Simulation summary

CeCuSbH (P3m1, no. 156) / r2SCAN / electron effective mass 3.60 m_e
Cd2InSbO6 (R3, no. 146), under uniaxial strain of +0.75% in the [0001] direction / r2SCAN / electron effective mass 0.19 m_e
CuGaICl3 (P1, no. 1) / r²SCAN+rVV10 / electron effective mass 0.53 m_e
Sr3CaPa2P6 (C2/m) / r²SCAN+rVV10 / electron effective mass 0.70 m_e
BaSrBiSbO6 (P-1, no. 2) / r2SCAN / electron effective mass 0.42 m_e
NaDy(SO4)2·H2O (P3_121, no. 152) / r2SCAN / electron effective mass 0.56 m_e
W2MoSe6 (P-6m2, no. 187), pressure: 1 GPa / HSE06+D3 / electron effective mass 0.50 m_e
Rb3Ca2H4F3 (Immm, no. 71) / r2SCAN / electron effective mass 1.10 m_e
Ca4Ti3SnSi4O20 (P-1, no. 2) / r2SCAN / electron effective mass 6.60 m_e
Ga4Al2BAs7 (R3m, no. 160) / r2SCAN (remark: doubtful: the gap is so narrow that the bands may be inverted) / electron effective mass 0.10 m_e
BaB2TeO6 (R-3, no. 148) / r2SCAN / electron effective mass 0.77 m_e
C22H10O4 (P-1, no. 2) / r²SCAN+rVV10 / electron effective mass 1.90 m_e
YLuPAsO8 (I-4m2) / PBEsol / electron effective mass 0.55 m_e
Y2AgP2O (C2/m) / HSE06 / electron effective mass 0.28 m_e
BiSbS3 (Pnma, no. 62) / r²SCAN+rVV10 / electron effective mass 0.37 m_e
SrPb5Se6 (C2/m) / vdW-DF-cx / electron effective mass 0.19 m_e
ZnTa2O6 (P321, no. 150) / r2SCAN / electron effective mass 2.00 m_e
Na3AlF7 (P-1, no. 2) / r2SCAN / electron effective mass 34.00 m_e
C4F6 (R-3m, no. 166) / HSE06+D3 (remark: doubtful) / electron effective mass 4.18 m_e
C9H11BrN2O3 (P-1, no. 2) / r²SCAN+rVV10 / electron effective mass 13.00 m_e
GeAsSe (C2/m, no. 12) / r²SCAN+rVV10 / electron effective mass 0.45 m_e
Mg3Zn3Se5Te (P3m1, no. 156) / MN15-L / electron effective mass 0.19 m_e
ordered Mg0.5Cd0.5S (I-42d, no. 122) / r2SCAN / electron effective mass 0.25 m_e
AcCuCl4 (I41/a) / r²SCAN+rVV10 / electron effective mass 1.20 m_e